DFT results

## ordered Cd0.5Zn0.5S0.5Se0.5 in #186
PET-OMat-S (machine-learned potential) results
cell volume: 199.0 Å³
number of atoms in the cell: 8
volume per atom: 24.88 Å³

## BeGeAsP in #24
r2SCAN results
cell volume: 297.4 Å³
number of formula units Z: 4

## Ca2TaN3 in #36
r2SCAN results
cell volume (Z = 4): 342.0 Å³

## SnGe4Si3 in #215
HSE06 results
cell volume: 184.2 Å³
number of formula units Z: 1
volume per atom: 23.02 Å³